Compound, Space group, experimental value, Functional, Bulk modulus B_0 [GPa]
NdFe2Si2, I4/mmm, -, r2SCAN, 121
β-AlH3, -, AlH3 (R-3c): bulk modulus = 40 GPa, r2SCAN, 38
CaMgAu2, P4/mmm, -, r2SCAN, 70
Zr2Nb3N6, P63/mcm, -, r2SCAN, 261
EuNi2Si2, I4/mmm, -, r2SCAN, 113
Rb2MgH4, I4/mmm, -, AM05, 22
RbH2I3O9, P1, -, r2SCAN, 23
Zr2Rh2In3, C2/m, -, r2SCAN, 110
Sc2Co3Fe, P63/mmc, -, SevenNet-l3i5 (machine-learned potential), 119
Sc4SnSiC2, P-6m2, -, r2SCAN, 105
WAl, P4/nmm, -, r2SCAN, 199
Ni2Zn3Ge, Fd-3m, -, r2SCAN, 141